r2SCAN predicts that the (0001) face of hexagonal Cu3Si (tricopper silicide) (P6_3/mmc) (remark: on (0001), C next to Cu, O to Si) has a r²SCAN barrier height Eb for dissociative chemisorption of gaseous CO2 of 1.156 eV.